Calculated properties

Task: estimate the r²SCAN result for tetragonal HfZr2Ge2 (P4/mbm, #127).
Answer: E_hull 0.0 meV per atom, atomization energy per atom 5.96 eV/atom, N(E_F) 0.72 per eV per atom, unenhanced Sommerfeld coefficient γ 8.55 mJ/(mol K²), crystallographic density D_x 8.73 g/cm³ and heat of formation with spin-orbit effects included -0.863 eV/atom

Q: What does r²SCAN give for Nb2InC (R3m)?
A: The E_hull is 0.0 meV per atom, the atomization energy per atom is 6.24 eV/atom, the N(E_F) is 0.45 per eV per atom, the unenhanced Sommerfeld coefficient γ is 4.24 mJ/(mol K²) and the crystallographic density D_x is 8.23 g/cm³.
As measured, Nb2InC (P63/mmc) has a Sommerfeld coefficient of 12.6 mJ/(mol K²) (polycrystal, low-temperature heat capacity) and a density of 8.3 g/cm³.

Q: What does r²SCAN give for orthorhombic Sr3Sn4 (Immm, #71)?
A: The E_hull is 64 meV per atom, the atomization energy per atom is 3.28 eV/atom, the N(E_F) is 0.42 per eV per atom, the unenhanced Sommerfeld coefficient γ is 6.93 mJ/(mol K²), the crystallographic density D_x is 5.09 g/cm³ and the heat of formation with spin-orbit effects included is -0.651 eV/atom.

Q: What does r²SCAN give for V6PtGa (Pm-3)?
A: The E_hull is 9 meV per atom, the atomization energy per atom is 4.95 eV/atom, the N(E_F) is 0.91 per eV per atom, the unenhanced Sommerfeld coefficient γ is 17.20 mJ/(mol K²), the crystallographic density D_x is 8.67 g/cm³ and the heat of formation with spin-orbit effects included is -0.385 eV/atom.

Task: estimate the r²SCAN result for monoclinic La6ScIn2 (C2/m, #12).
Answer: E_hull 63 meV per atom, atomization energy per atom 3.89 eV/atom, N(E_F) 0.81 per eV per atom, unenhanced Sommerfeld coefficient γ 17.19 mJ/(mol K²) and crystallographic density D_x 6.20 g/cm³

Task: estimate the r²SCAN result for tetragonal V3Cr2Au (P4/mmm, #123).
Answer: E_hull 86 meV per atom, atomization energy per atom 4.06 eV/atom, N(E_F) 0.79 per eV per atom, unenhanced Sommerfeld coefficient γ 11.22 mJ/(mol K²), crystallographic density D_x 9.02 g/cm³ and heat of formation with spin-orbit effects included -0.009 eV/atom

Task: estimate the r²SCAN result for BaPtAs2 (Cmcm).
Answer: E_hull 27 meV per atom, atomization energy per atom 4.33 eV/atom, N(E_F) 0.32 per eV per atom, unenhanced Sommerfeld coefficient γ 2.96 mJ/(mol K²), crystallographic density D_x 8.52 g/cm³ and heat of formation with spin-orbit effects included -0.957 eV/atom

Q: What does r²SCAN give for SrNi2Cu3 (Cmcm)?
A: The E_hull is 27 meV per atom, the atomization energy per atom is 3.81 eV/atom, the N(E_F) is 0.69 per eV per atom, the unenhanced Sommerfeld coefficient γ is 9.78 mJ/(mol K²) and the crystallographic density D_x is 6.97 g/cm³.